crystal & symmetry & method & remark & enthalpy of mixing ΔH$_{mix}$ from the P4/nmm end members GaMoO$_{4}$F and GaWO$_{4}$F [meV per atom] \\
\hline
Ga2MoWO8F2 & P-4m2 & HSE & doubtful: the cell and its end members may not have kept one structure & 0.070 \\